{"formula": "TaNiRuZn", "sg": "#216", "xc": "DFT-r2SCAN", "D(EF) [per eV per atom]": 0.67}
{"formula": "NbTe₃", "sg": "#11", "xc": "r2SCAN+rVV10", "D(EF) [per eV per atom]": 0.22}
{"formula": "Sc₃Fe₈Al", "sg": "#160", "xc": "DFT-r2SCAN", "D(EF) [per eV per atom]": 0.56}
{"formula": "MgPt₂O₆", "sg": "#162", "xc": "DFT-r2SCAN", "D(EF) [per eV per atom]": 0.26}